## cubic CrMnIrGa (F-43m)
DFT-r2SCAN results
unit cell volume (16 atoms): 220.6 Å³

## B2 AuLi
DFT-PBE results
unit cell volume: 30.35 Å³
number of formula units Z: 1

## hexagonal Mg6RuTe2 (P-62m)
DFT-r2SCAN results
cell volume V: 203.4 Å³
number of formula units Z: 1
volume per atom: 22.60 Å³

## rhombohedral Zn5SSe4 (R3m)
PET-MAD-S 1.6+D3(BJ) (machine-learned potential) results
volume of the conventional unit cell (hexagonal axes): 651.0 Å³
number of formula units Z: 3

## IrCu2Al4 (Cmmm)
DFT-r2SCAN results
unit cell volume (Z = 2): 200.6 Å³

## orthorhombic MnCoPd3Cu3 (Pmm2)
SevenNet-l3i5 (machine-learned potential) results
conventional cell volume: 109.2 Å³
number of atoms in the cell: 8

## orthorhombic CsCu2Br3 (Cmcm)
DFT-PBE results
unit-cell volume (Z = 4): 752.0 Å³

## Nb4W2Si3Ge (Amm2)
DFT-PBEsol results
conventional cell volume: 305.4 Å³
number of formula units Z: 2